DFT results

HSE06+SOC predicts that electrons as charge carriers in NbGaF6 (space group R-3) (remark: The electrons are so heavy that they may hop rather than move in bands, which the calculation assumes) has a S (600 K, doping 1e+18 cm⁻³) of -838 μV/K, a S (600 K, doping 1e+19 cm⁻³) of -640 μV/K, a S (600 K, doping 1e+20 cm⁻³) of -441 μV/K and a S (600 K, doping 1e+21 cm⁻³) of -243 μV/K.